Computed values

- D1a Ni4Mo: HSE12 volume of the unit cell (Z = 2) 111.6 Å³
- SiC (space group P3m1): GFN1-xTB (tight binding) volume of the unit cell (6 atoms) 70.80 Å³, volume per atom 11.80 Å³
- melilite-type MgBa2Ge2O7: r2SCAN+rVV10 volume of the unit cell 386.4 Å³, number of atoms in the cell 24, volume per atom 16.10 Å³
- GaZn7Co24N6 (space group R-3m): r2SCAN volume of the unit cell (hexagonal axes) 1202 Å³, number of atoms in the cell 114
- phosphorus pentoxide (space group Pnma): r2SCAN volume of the unit cell (Z = 4) 259.3 Å³
- OsCrSr2O6 (space group P21/m): r2SCAN+U volume of the unit cell 238.6 Å³, number of atoms in the cell 20, volume per atom 11.93 Å³
- Mn2BiLaO6 (space group C2): r2SCAN volume of the unit cell (40 atoms) 484.8 Å³, volume per atom 12.12 Å³
- Ba7RuBi2 (space group Cmc21): r2SCAN+rVV10 volume of the unit cell 1767 Å³, number of formula units Z 4
- SrZn2N2 (space group P-3m1): r2SCAN volume of the unit cell 67.10 Å³, number of formula units Z 1
- Ge3Sn2C3 (space group P3m1): rev-vdW-DF2 volume of the unit cell (Z = 1) 131.1 Å³
- In2AsSb (space group P-4m2): PBE+D4 volume of the unit cell 128.0 Å³, number of atoms in the cell 4, volume per atom 32.00 Å³
- MgCd5Te6 (space group P3m1): PET-MAD-S 1.6 (machine-learned potential) volume of the unit cell (Z = 1) 419.8 Å³